MnFe2HfSb(PO4)6 (space group P1)
functional: r2SCAN+U
modulus of rigidity (G): 37 GPa
Young's modulus: 99 GPa

Ir6Mg2B (space group No. 225), wavelength: 633, thickness: 10
functional: PBEsol
yellowness (b*): 10
chroma: 10
solar absorptance α_s (flat surface): 33 %
visible light transmission (VLT) at 10 nm film thickness: 23 %
bandwidth of hyperbolic dispersion: 0.00 eV
reflectance contrast between polarisations at 633 nm: 0 points

Cd7BeS6Se2 (space group P3m1)
functional: SevenNet-0 (machine-learned potential)
E_form: -0.63 eV per atom

titanium(II) telluride (space group No. 129)
functional: HSE06+D3(BJ)
density of electronic states g(E) within roughly 0.4 eV on either side of the Fermi level: 0.494 states/eV per atom

SrRhGa2 (space group R-3m)
functional: r²SCAN
strontium electric field gradient (V_zz): -2.92 ×10²¹ V/m²
Sr-site field-gradient asymmetry parameter: 0.00
abs(C_Q) for Sr: 21.5 MHz
highest Sr NQR frequency: 3.59 MHz
rhodium electric field gradient (V_zz): 5.54 ×10²¹ V/m²
Rh-site field-gradient asymmetry parameter: 0.00

NaSr3Be3B3O9F4 (space group No. 160)
functional: r²SCAN
vibrational contribution to the free energy at 50 K: 91 meV/atom
vibrational contribution to the free energy at 100 K: 89 meV/atom
vibrational contribution to the free energy at 200 K: 80 meV/atom
vibrational contribution to the free energy at 298 K: 65 meV/atom
vibrational contribution to the free energy at 600 K: -13 meV/atom
vibrational contribution to the free energy at 1000 K: -167 meV/atom

BiSrS2F (space group No. 129), F_S, 2c site (0.25, 0.25, 0.81)
functional: r2SCAN+rVV10 with HSE06 band edges
remark: further charges may be stable; By its imaginary polar vibration the perfect crystal would distort at 0 K, and these numbers are for the undistorted form
(0/+) level relative to the valence band maximum: 1.22 eV
(0/+) level's depth below the conduction band minimum: 0.00 eV

α-zinc molybdenum oxide, n-type carriers
functional: r2SCAN+SOC
remark: The electrons are so heavy that they may hop rather than move in bands, which the calculation assumes
highest power factor normalised by the relaxation time at room temperature: 5.1 ×10¹⁰ W/(m K² s)
highest power factor normalised by the relaxation time at 600 K: 6.3 ×10¹⁰ W/(m K² s)